CdBa3Te2O9 (space group P-3m1) / r2SCAN / real part of the relative permittivity at 633 nm 2.2 / imaginary relative permittivity (2nk) at 633 nm 1.4
Fm-3m BaSe(100) covered by I4_1/a AgTcO4(001) / r2SCAN+rVV10 with HSE06 band edges / valence band step from BaSe to AgTcO4 -1.90 eV / conduction band step from BaSe to AgTcO4 -2.05 eV